- Cu2IBr (space group P-4m2): r2SCAN+rVV10 magnetic moment per formula unit 0.00 μB
- ScMnCo (space group Amm2): r2SCAN+rVV10 (remark: another spin order may be lower) magnetic moment 3.11 μB per formula unit
- Zr7Sb2N6 (space group P-3m1): DFT (r2SCAN) total spin moment 0.00 μB/formula unit
- CoPtNiGa (space group P4/nmm): HISS (remark: another spin order may be lower) total magnetic moment 2.41 μB/formula unit
- NiFe3Sn2(PO4)6 (space group R3): r2SCAN+U total magnetic moment per formula unit 2.00 Bohr magnetons
- Hf2Ir2Co2InGa (space group P-4m2): DFT-PBEsol (remark: other calculations of this phase find no net moment) net magnetic moment 1.99 μB/formula unit
- Sn2O3 (tin sesquioxide) (space group P21/c): optB86b-vdW total moment μ_tot 0.00 μB per formula unit
- SrCaSi (space group P4/nmm): DFT (r2SCAN) net moment per formula unit 0.00 μB
- GeIrSe (space group P21/c): r2SCAN+rVV10 total magnetic moment per formula unit 0.00 Bohr magnetons
- BaPaW2N6 (space group P4/mmm): DFT (r2SCAN) total spin moment 0.00 μB/formula unit
- rock-salt manganese(II) oxide (space group Fm-3m): DFT (r2SCAN) total magnetic moment 0.00 μB per formula unit
- La9Sn3N2 (space group P-3m1): DFT (r2SCAN) total magnetic moment per formula unit 3.02 μB